Computed values

crystal, method, remark, hole barrier [eV]
"interface between crystalline Mo₃ZrN₄ and a-Al₂O₃, with 4.5 interfacial O atoms per nm²", r2SCAN with HSE06 band edges, a learned potential made the glass; doubtful, 3.007
"interface between largely disordered LaRu and a-HfO₂, with 7 interfacial O atoms per nm²", r2SCAN with HSE06 band edges, a learned potential made the glass; doubtful, 4.592
BiOI monolayer/NiAl(110) interface, r2SCAN+rVV10 with HSE06 band edges, "this method failed a lab check: a barrier's change between two contacts, against spectra", 2.24
interface between CaTi and a-ZrO₂, r2SCAN with HSE06 band edges, a learned potential made the glass; doubtful, 4.35
crystalline TiZrN2 on amorphous Al2O3 with 7 O/nm² between them, r2SCAN with HSE06 band edges, a learned potential made the glass; doubtful, 2.994
V3Mo on amorphous ZrO2, r2SCAN with HSE06 band edges, a learned potential made the glass; doubtful, 3.947
W3Al on amorphous HfSiO4, r2SCAN with HSE06 band edges, a learned potential made the glass; doubtful, 4.805
amorphous Si0.8Al0.2O0.76N0.76 on 4H-SiC, r2SCAN with hybrid band edges, a learned potential made the glass, 1.04
Ru3Ni on amorphous HfO2, r2SCAN with HSE06 band edges, a learned potential made the glass; doubtful, 3.476
4H-SiC channel with an a-Si₀.₉Hf₀.₁O₁.₄₅N₀.₃₆ dielectric, r2SCAN with hybrid band edges, a learned potential made the glass, 1.568
crystalline TiN on amorphous HfO2 with 4.5 O/nm² between them, r2SCAN with HSE06 band edges, a learned potential made the glass; doubtful, 2.985
interface between Re₃Mn and a-ZrO₂, r2SCAN with HSE06 band edges, a learned potential made the glass; doubtful, 3.72
SnS(100) contacted by CoSi(110), r2SCAN+rVV10 with HSE06 band edges, this method failed a lab check: a barrier's change between two metals on one substrate, 0.68
Bi₁₂SiO₂₀(110) contacted by WN(10-10), r2SCAN+rVV10 with HSE06 band edges, this method failed a lab check: a barrier's change between two metals on one substrate, 1.33
GaN channel with an a-InYO₃ dielectric, r2SCAN with hybrid band edges, a learned potential made the glass, 1.525
interface between Pb₃Sr and a-HfO₂, r2SCAN with HSE06 band edges, a learned potential made the glass; doubtful, 4.43
"interface between crystalline MoTiN₂ and a-HfO₂, with 4.5 interfacial O atoms per nm²", r2SCAN with HSE06 band edges, a learned potential made the glass; doubtful, 2.808
Si channel with an a-Ti₀.₇Hf₀.₃O₂ dielectric, r2SCAN with hybrid band edges, a learned potential made the glass; this method failed its lab check, 3.501
Bi₂Se₃(0001) contacted by Nb(110), r2SCAN+rVV10 with HSE06 band edges, this method failed a lab check: a barrier's change between two metals on one substrate, 0.792
amorphous Y2Zn2O5 on 4H-SiC, r2SCAN with hybrid band edges, a learned potential made the glass, 2.42
"interface between crystalline Nb₃TiC₄ and a-ZrO₂, with 7 interfacial O atoms per nm²", r2SCAN with HSE06 band edges, a learned potential made the glass; doubtful, 3.816
Re3Hf on amorphous Al2O3, r2SCAN with HSE06 band edges, a learned potential made the glass; doubtful, 4.42
Bi₄Ge₃O₁₂(110) contacted by Ir(110), r2SCAN+rVV10 with HSE06 band edges, this method failed a lab check: a barrier's change between two metals on one substrate, 2.32
GaN channel with an a-Be₀.₆Zr₀.₄O₁.₄ dielectric, r2SCAN with hybrid band edges, a learned potential made the glass, 1.33